Computed values

Task: estimate the r²SCAN+U shifted to the HSE06 gap result for Na2BaWF8 in P-1.
Answer: long-wavelength index of refraction 1.50, optical permittivity ε_opt 2.25, n at 589 nm 1.52, double refraction at long wavelengths 0.041, optical birefringence at 589 nm 0.046 and E_onset (direct absorption, α = 1/μm) 3.57 eV

Task: estimate the r2SCAN result for Zn2CuPtMg2Sc2 in P-4m2, tetragonal.
Answer: formation enthalpy -0.51 eV/atom

Task: estimate the MS-PBEl result for RuTiSrBaO6 in F-43m, cubic (+1.5% uniaxial strain along [111]).
Answer: DOS within ~0.2 eV of EF 0.222 states/eV per atom, spin polarisation in the vicinity of the Fermi level -99.86 % and max. atomic spin moment ms 1.388 μB

Task: estimate the r2SCAN result for Rb2BiCu3F12 (rubidium bismuth copper fluoride) in R-3m, rhombohedral.
Answer: magnetization M 0.22 μB/atom

Q: What does r²SCAN+rVV10 give for intermetallic LiZnIn3Bi4 in P-43m, cubic?
A: The mean atomic volume is 32.4 Å³/atom.

Task: estimate the HSE06 with spin–orbit coupling result for holes in MgZn3O4 in Pmn21.
Answer: maximum S²σ/τ at 300 K 17 ×10¹⁰ W/(m K² s), maximum S²σ/τ at 600 K 40 ×10¹⁰ W/(m K² s) and maximum S²σ/τ at 900 K 55 ×10¹⁰ W/(m K² s)

When TmAl (phase not stated) is measured, the density is 7.215 g/cm³ (X-ray density).
Q: What does r2SCAN give for TmAl in Pbcm?
A: The rigidity modulus is 49.8 GPa, the Young's modulus is 121 GPa, the Poisson's ratio (μ) is 0.22, the density is 7.28 g/cm³, the bulk modulus (K) is 71.7 GPa and the universal anisotropy factor AU is 0.16.

Task: estimate the r²SCAN+U shifted to the HSE06 gap result for WCoGdNaO6 in P21, monoclinic.
Answer: E_onset (direct absorption, α = 1/μm) 3.88 eV, calculated absorption onset relative to the band gap 0.19 eV, E_onset (direct absorption, α = 10/μm) 4.27 eV, α at 589 nm (direct transitions only) 0.00 per μm and ideal solar conversion efficiency of a 0.5 micron thick PV cell without phonon-assisted absorption 0.2 %

Q: What does r²SCAN+rVV10 give for C14H12N2O8 in P-1?
A: The band gap pressure coefficient is 63.8 meV/GPa, the calculated band-gap deformation potential dE_g/d ln V is -1.27 eV, the calculated hydrostatic deformation potential of the lowest direct gap (dE/d ln V) is -1.27 eV and the bulk modulus (K) is 20.0 GPa.

Task: estimate the HSE06 with spin–orbit coupling result for free holes in rocksalt magnesium oxide.
Answer: thermopower at 900 K for a doping level of 1e+18 cm⁻³ 846 μV K⁻¹, thermopower at 900 K for a doping level of 1e+19 cm⁻³ 648 μV K⁻¹, thermopower at 900 K for a doping level of 1e+20 cm⁻³ 450 μV K⁻¹ and thermopower at 900 K for a doping level of 1e+21 cm⁻³ 257 μV K⁻¹

Q: What does r²SCAN+rVV10 give for Ba6Sb2AsBr3 in C2/m, monoclinic?
A: The electric field gradient Vzz at Sb is 5.47 ×10²¹ V/m², the ηQ(Sb) is 0.02, the magnitude of the Sb quadrupole coupling constant is 71.9 MHz, the highest zero-field quadrupole resonance frequency of the Sb nuclei is 21.6 MHz, the electric field gradient Vzz at As is 3.32 ×10²¹ V/m² and the ηQ(As) is 0.05.

Q: What does WC give for CsKBi2O4 in C2 (remark: doubtful: it includes the strain energy of another functional's geometry)?
A: The formation enthalpy is -1.32 eV/atom.

Q: What does r2SCAN give for intermetallic CrAl7 in Fm-3m, cubic?
A: The Cr atomic magnetic moment μ(Cr) is 3.24 μB.

Task: estimate the r2SCAN result for intermetallic Co2ZnGa in P4/mmm, tetragonal.
Answer: electron occupation of the 4p subshell per gallium atom 2.6 and occupied Ga 4p band center relative to the Fermi level -4.27 eV

Q: What does r2SCAN give for ordered FeSe1.5S0.5 in Pm, monoclinic?
A: The rigidity modulus is 107 GPa, the Young's modulus is 252 GPa, the Poisson's ratio (μ) is 0.18, the density is 6.70 g/cm³, the bulk modulus (K) is 131 GPa and the universal anisotropy factor AU is 0.21.

Q: What does r2SCAN give for TlCuMnSe2 (thallium copper manganese selenide) in I-4m2, tetragonal?
A: The electric field gradient Vzz at Mn is 0.95 ×10²¹ V/m², the ηQ(Mn) is 0.02, the magnitude of the Mn quadrupole coupling constant is 7.58 MHz, the highest zero-field quadrupole resonance frequency of the Mn nuclei is 2.27 MHz, the electric field gradient Vzz at Se is 4.17 ×10²¹ V/m² and the ηQ(Se) is 0.83.